Calculated properties

compound & space group & system & theory & remark & formation energy with the Fermi level at midgap [eV] \\
\hline
Ga$_{4}$Sb$_{2}$SeSn & I$\bar{4}$2m & selenium vacancy defect, at the allowed chemical potentials that minimize its formation energy & r2SCAN+rVV10 with HSE06 band edges & - & 1.93 \\
BaIn$_{2}$Se$_{4}$ & Fddd & hydrogen interstitial, at the allowed chemical potentials that minimize its formation energy & r2SCAN+rVV10 with HSE06 band edges & - & 1.57 \\
P$_{2}$S$_{6}$Zn & C2/c & cobalt-for-zinc substitution, at the allowed chemical potentials that minimize its formation energy & r2SCAN with HSE06 band edges & further charges may be stable & 0.26 \\
Ba2CaBi2 & Cmc21 & Bi vacancy, site 4a at 0 0.18 0.74, in the growth that favours it most & r2SCAN+rVV10 with HSE06 band edges & - & 1.30 \\
wurtsalt N$_{2}$ZnZr & - & zirconium-on-zinc antisite, host decomposition products as atomic reservoirs & r2SCAN with HSE06 band edges & further charges may be stable & 0.84 \\
CdTe$_{2}$Zn & Cm & nitrogen-for-tellurium substitution, 2a site at x = 0.81, y = 0, z = 0.8, growth conditions giving the lowest defect formation energy & r2SCAN+rVV10 with HSE06 band edges & - & 2.09 \\
chalcopyrite CuGaSe$_{2}$ & - & magnesium-for-copper substitution, at the allowed chemical potentials that minimize its formation energy & r2SCAN with HSE06 band edges & further charges may be stable & 0.41 \\
As$_{4}$CdGeIn$_{2}$ & I$\bar{4}$2m & antimony-for-germanium substitution, at the allowed chemical potentials that minimize its formation energy & r2SCAN+rVV10 with HSE06 band edges & - & 0.43 \\
Ga$_{4}$S$_{7}$Sn & Pc & fluorine-for-sulfur substitution, 2a site at x = 0.36, y = 0.42, z = 0.69, growth conditions giving the lowest defect formation energy & r2SCAN with HSE06 band edges & further charges may be stable & 0.83 \\
Mg$_{2}$Sb$_{2}$Sr & P$\bar{3}$m1 & antimony vacancy defect, at the allowed chemical potentials that minimize its formation energy & r2SCAN+rVV10 with HSE06 band edges & further charges may be stable & 1.60 \\
Ba$_{3}$BrInSe$_{4}$ & I4/mcm & fluorine-for-selenium substitution, at the allowed chemical potentials that minimize its formation energy & r2SCAN+rVV10 with HSE06 band edges & further charges may be stable & 1.36 \\
S$_{2}$Se$_{4}$W$_{3}$ & P$\bar{6}$m2 & selenium vacancy defect, at (0, 0, 0.4), Wyckoff 2g, synthesis conditions most conducive to this defect & r2SCAN+rVV10 with HSE06 band edges & The perfect crystal gains by a distortion that a defect or a carrier set off in another calculation, so it is probably unstable at 0 K, and these numbers are for the undistorted form & 1.93 \\